DFT results

Formula	Space group	Functional	Result	experimental value
B2 cobalt aluminide (CoAl)	-	PET-OMAD-S (machine-learned potential)	direction-averaged CLTE at 300 K 9.573 ×10⁻⁶ K⁻¹; Grüneisen constant γ at 300 K 1.633; Cp at 300 K 43.46 J/(mol K); absolute entropy at 298.15 K 41.64 J/(mol K)	standard entropy 54.4 J/(mol K) (cubic, 298 K)
hexagonal rubidium zinc fluoride (RbZnF3)	-	r²SCAN	vibrational entropy at 50 K 14.0 J/(mol K); vibrational entropy at 100 K 47.5 J/(mol K); vibrational entropy at 200 K 107.0 J/(mol K); vibrational entropy at 298 K 150.0 J/(mol K); vibrational entropy at 600 K 232.5 J/(mol K); vibrational entropy at 1000 K 295.0 J/(mol K)	-
Ti₂AuZn intermetallic	Pmmm, No. 47	r²SCAN	energy above the hull (EAH) 27 meV/atom; cohesive energy (E_coh) 3.92 eV atom⁻¹; N(EF) 0.64 per eV per atom; unrenormalized Sommerfeld coefficient γ0 6.04 mJ/(mol K²); ρ_calc 9.21 g cm⁻³; formation energy with SOC -0.381 eV atom⁻¹	-
LuAu4	I4/m	r²SCAN	energy above the hull (EAH) 0.0 meV/atom; cohesive energy (E_coh) 4.22 eV atom⁻¹; N(EF) 0.27 per eV per atom; unrenormalized Sommerfeld coefficient γ0 3.20 mJ/(mol K²); ρ_calc 17.25 g cm⁻³; formation energy with SOC -0.627 eV atom⁻¹	-
Zn₇Al intermetallic	I4/mmm, No. 139	r²SCAN	energy above the hull (EAH) 36 meV/atom; cohesive energy (E_coh) 1.70 eV atom⁻¹; N(EF) 0.29 per eV per atom; unrenormalized Sommerfeld coefficient γ0 5.36 mJ/(mol K²); ρ_calc 6.89 g cm⁻³	-
Ho₆MnTe₂ (holmium manganese telluride)	P6̄2m, No. 189	r2SCAN+rVV10	vibrational entropy at 50 K 67.5 J/(mol K); vibrational entropy at 100 K 176.4 J/(mol K); vibrational entropy at 200 K 316.8 J/(mol K); vibrational entropy at 298 K 403.2 J/(mol K); vibrational entropy at 600 K 558.0 J/(mol K); vibrational entropy at 1000 K 672.3 J/(mol K)	-
Mn₁₄CoRu intermetallic	Cmmm, No. 65	r²SCAN	energy above the hull (EAH) 27 meV/atom; cohesive energy (E_coh) 3.57 eV atom⁻¹; N(EF) 0.51 per eV per atom; unrenormalized Sommerfeld coefficient γ0 19.2 mJ/(mol K²); ρ_calc 6.80 g cm⁻³	-
HfZr₂Pd₄As₄ (hafnium zirconium palladium arsenide)	Pm, No. 6	r²SCAN	energy above the hull (EAH) 1 meV/atom; cohesive energy (E_coh) 5.05 eV atom⁻¹; N(EF) 0.10 per eV per atom; unrenormalized Sommerfeld coefficient γ0 2.5 mJ/(mol K²); ρ_calc 9.05 g cm⁻³; formation energy with SOC -0.901 eV atom⁻¹	-